Calculated properties

compound, symmetry, system, method, DOS within ~0.2 eV of EF [states/eV per atom], strain energy per atom [meV atom⁻¹], "average in-plane normal stress (+ tensile, − compressive) [GPa]"
HfCoNiSi3, #160, +1% equibiaxial strain in (0001), r2SCAN meta-GGA, 0.324, 2.518, 2.748